[DFT (r2SCAN)] B2 Ce3 N3 Ni2 (I4/mmm, no. 139): energy above hull = 0.0 meV/atom, cohesive energy = 6.03 eV/atom, states at Fermi level = 0.61 per eV per atom, unenhanced Sommerfeld coefficient = 14.3 mJ/(mol K²), density = 7.71 g/cm³
[PBEsol+DMFT] Al1 Pd3 (Fm-3m, no. 225): electronic heat capacity coefficient γ = 3.260 mJ/(mol K²)
[DFT (r2SCAN)] TiGeSi (C2/c): energy above hull = 96 meV/atom, cohesive energy = 4.85 eV/atom, states at Fermi level = 0.36 per eV per atom, unenhanced Sommerfeld coefficient = 2.55 mJ/(mol K²), density = 5.52 g/cm³
[DFT (r2SCAN)] Ba4 In5 Sr1 (P4/mmm, no. 123): energy above hull = 43 meV/atom, cohesive energy = 2.73 eV/atom, states at Fermi level = 0.11 per eV per atom, unenhanced Sommerfeld coefficient = 2.6 mJ/(mol K²), density = 5.27 g/cm³
[DFT (r2SCAN)] Au1 Cu2 Pt3 (P-3m1, no. 164): energy above hull = 24 meV/atom, cohesive energy = 4.82 eV/atom, states at Fermi level = 0.43 per eV per atom, unenhanced Sommerfeld coefficient = 6.12 mJ/(mol K²), density = 17.3 g/cm³, formation energy with spin-orbit coupling = -0.109 eV/atom
[first-order quasi-harmonic phonons in HSE06 (with r2SCAN's k-mesh correction)] Mg3 Se4 Zn1 (P-43m, no. 215): mean linear thermal expansion at 300 K by HSE06 = 6.5 10⁻⁶/K, mean linear thermal expansion from 300 to 1000 K by HSE06 = 7.2 10⁻⁶/K, mean Grüneisen parameter at 300 K by HSE06 = 0.66, thermal pressure coefficient at 300 K by HSE06 = 0.99 MPa/K, Reuss bulk modulus at 300 K by HSE06 = 50.5 GPa, heat capacity at constant pressure at 300 K by HSE06 = 185.6 J/(mol K)
[DFT (r2SCAN)] Au1 B1 Pd3 (Pm-3m, no. 221): energy above hull = 82 meV/atom, cohesive energy = 4.53 eV/atom, states at Fermi level = 0.09 per eV per atom, unenhanced Sommerfeld coefficient = 1.05 mJ/(mol K²), density = 12.14 g/cm³, formation energy with spin-orbit coupling = -0.135 eV/atom
[DFT (r2SCAN)] Cu2 In1 Sn2 (C2/c, no. 15): energy above hull = 100 meV/atom, cohesive energy = 3.27 eV/atom, states at Fermi level = 0.30 per eV per atom, unenhanced Sommerfeld coefficient = 3.55 mJ/(mol K²), density = 7.60 g/cm³, formation energy with spin-orbit coupling = 0.076 eV/atom
[PBEsol+DMFT] Mo2 Se8 Ti1 V1 (Pmm2, no. 25): electronic heat capacity coefficient γ = 19.63 mJ/(mol K²)
[r2SCAN+rVV10] Ag1 Cs2 Nb1 S4 (Fddd, no. 70): vibrational entropy (50 K) = 69.6 J/(mol K), vibrational entropy (100 K) = 146.4 J/(mol K), vibrational entropy (200 K) = 252.0 J/(mol K), vibrational entropy (298 K) = 323.2 J/(mol K), vibrational entropy (600 K) = 456.8 J/(mol K), vibrational entropy (1000 K) = 557.6 J/(mol K)
[DFT (r2SCAN)] TlFeCrS3 (P21/m): energy above hull = 23 meV/atom, cohesive energy = 3.93 eV/atom, states at Fermi level = 0.13 per eV per atom, unenhanced Sommerfeld coefficient = 1.80 mJ/(mol K²), density = 5.38 g/cm³, formation energy with spin-orbit coupling = -0.717 eV/atom
[DFT (r2SCAN)] SrAg4F12 (Im-3m): energy above hull = 36 meV/atom, cohesive energy = 3.16 eV/atom, states at Fermi level = 0.35 per eV per atom, unenhanced Sommerfeld coefficient = 14.1 mJ/(mol K²), density = 4.27 g/cm³
[DFT (r2SCAN)] Bi1 P4 Y5 (R-3m, no. 166): energy above hull = 20 meV/atom, cohesive energy = 5.35 eV/atom, states at Fermi level = 0.17 per eV per atom, unenhanced Sommerfeld coefficient = 3.9 mJ/(mol K²), density = 5.29 g/cm³, formation energy with spin-orbit coupling = -1.704 eV/atom
[r2SCAN, harmonic] As2 Ga2 Sr1 (P2/m, no. 10): ratio of the lowest phonon gap's upper edge to its lower (1 if there is no gap) by r2SCAN = 1.04, zero-point energy by r2SCAN = 27.7 meV per atom, vibrational entropy at 298 K by r2SCAN = 181.0 J/(mol K)
[DFT (r2SCAN)] Ni2Pt (Cm): energy above hull = 82 meV/atom, cohesive energy = 5.02 eV/atom, states at Fermi level = 0.88 per eV per atom, unenhanced Sommerfeld coefficient = 6.27 mJ/(mol K²), density = 13.82 g/cm³, formation energy with spin-orbit coupling = -0.019 eV/atom
[r2SCAN, harmonic] rock-salt PaN: ratio of the lowest phonon gap's upper edge to its lower (1 if there is no gap) by r2SCAN = 1.86, zero-point energy by r2SCAN = 48.6 meV per atom, vibrational entropy at 298 K by r2SCAN = 50.8 J/(mol K)
[DFT (r2SCAN)] Al1 Co2 Si2 (P-3m1, no. 164): heat capacity at constant pressure at 300 K = 109.0 J/(mol K), specific heat at 300 K = 0.542 J/(g K), electrons part of heat capacity = 1.0 J/(mol K)
[DFT (r2SCAN)] Sr2Ir5Zn12 (R-3m): energy above hull = 82 meV/atom, cohesive energy = 3.26 eV/atom, states at Fermi level = 0.56 per eV per atom, unenhanced Sommerfeld coefficient = 25.3 mJ/(mol K²), density = 10.14 g/cm³, formation energy with spin-orbit coupling = -0.264 eV/atom
[DFT (r2SCAN)] La3 Pt2 Sn4 (C2/m, no. 12): energy above hull = 36 meV/atom, cohesive energy = 5.01 eV/atom, states at Fermi level = 0.44 per eV per atom, unenhanced Sommerfeld coefficient = 9.27 mJ/(mol K²), density = 8.63 g/cm³, formation energy with spin-orbit coupling = -0.978 eV/atom
[DFT (r2SCAN)] C1 La8 Ni1 Rh2 (P2/m, no. 10): energy above hull = 86 meV/atom, cohesive energy = 4.88 eV/atom, states at Fermi level = 1.10 per eV per atom, unenhanced Sommerfeld coefficient = 31.2 mJ/(mol K²), density = 6.22 g/cm³
[PET-MAD, harmonic, on a structure that the potential relaxed and DFT didn't] Bi1 Sb2 Se5 (Pnnm, no. 58): ratio of the lowest phonon gap's upper edge to its lower (1 if there is no gap) by a learned potential = 1.09, zero-point energy by a learned potential = 20.5 meV per atom, vibrational entropy at 298 K by a learned potential = 358.4 J/(mol K)
[DFT (PBEsol)] O4 P1 Tl1 (Cmcm, no. 63): lowest optical phonon at the zone centre (negative if imaginary) = 26.51 cm⁻¹, mean linear thermal expansion coefficient at 300 K = 5.161 10⁻⁶/K, mean Grüneisen parameter at 300 K = 0.461, heat capacity at constant pressure at 300 K = 105.06 J/(mol K), entropy at 298.15 K = 124.50 J/(mol K)
[DFT (r2SCAN)] CrRh2Pt8 (C2/m): energy above hull = 8 meV/atom, cohesive energy = 5.57 eV/atom, states at Fermi level = 1.19 per eV per atom, unenhanced Sommerfeld coefficient = 30.8 mJ/(mol K²), density = 18.45 g/cm³, formation energy with spin-orbit coupling = -0.130 eV/atom
[DFT (r2SCAN)] Ni5Si2 (C2/c): energy above hull = 84 meV/atom, cohesive energy = 5.05 eV/atom, states at Fermi level = 0.48 per eV per atom, unenhanced Sommerfeld coefficient = 7.91 mJ/(mol K²), density = 7.61 g/cm³ [expt.: Ni5Si2 (hexagonal, P321): density 7.58 g/cm³]
[DFT (r2SCAN)] B7 Fe1 Tb3 (Cmcm, no. 63): energy above hull = 12 meV/atom, states at Fermi level = 0.18 per eV per atom, unenhanced Sommerfeld coefficient = 4.7 mJ/(mol K²), density = 8.02 g/cm³, net moment without 4f moments = 0.58 μB per formula unit
[r2SCAN+rVV10] Hg1 S1 Se1 Zn1 (R3m, no. 160): isochoric heat capacity (50 K) = 38.8 J/(mol K), isochoric heat capacity (100 K) = 66.0 J/(mol K), isochoric heat capacity (200 K) = 88.0 J/(mol K), isochoric heat capacity (298 K) = 94.0 J/(mol K), isochoric heat capacity (600 K) = 98.4 J/(mol K), isochoric heat capacity (1000 K) = 99.2 J/(mol K)
[a learned potential, harmonic, on a structure that the potential relaxed and DFT didn't] Na6Mg12ScAlP12O48 (R-3), element: Mg: ratio of the lowest phonon gap's upper edge to its lower (1 if there is no gap) by a learned potential = 1.02, zero-point energy by a learned potential = 91.2 meV per atom, vibrational entropy at 298 K by a learned potential = 1168 J/(mol K), mean frequency of Mg's vibrations by a learned potential = 287 cm⁻¹, root-mean-square displacement of Mg along one axis at 298 K by a learned potential = 0.100 Å
[r2SCAN, harmonic] LiBeP (P63/mmc): ratio of the lowest phonon gap's upper edge to its lower (1 if there is no gap) by r2SCAN = 1.59, zero-point energy by r2SCAN = 63.0 meV per atom, vibrational entropy at 298 K by r2SCAN = 59.1 J/(mol K)
[r2SCAN+rVV10] a-Ta-La-O (cation ratio Ta:La = 77:23) (remark: a learned potential made the glass): vibrational entropy at 300 K = 2.60 k_B per atom, zero-point energy = 68.1 meV/atom
[PBEsol+DMFT] Al2 Co2 Rh1 Ru1 Ti2 (P-4m2, no. 115): electronic heat capacity coefficient γ = 13.920 mJ/(mol K²)
[r2SCAN, harmonic] Au6 Ba2 Cu32 La18 Rb1 (R-3m, no. 166): ratio of the lowest phonon gap's upper edge to its lower (1 if there is no gap) by r2SCAN = 1, zero-point energy by r2SCAN = 19.4 meV per atom, vibrational entropy at 298 K by r2SCAN = 2631 J/(mol K)
[DFT (r2SCAN)] Co4Ir5 (Immm): energy above hull = 71 meV/atom, cohesive energy = 5.99 eV/atom, states at Fermi level = 1.04 per eV per atom, unenhanced Sommerfeld coefficient = 22.05 mJ/(mol K²), density = 17.15 g/cm³, formation energy with spin-orbit coupling = 0.060 eV/atom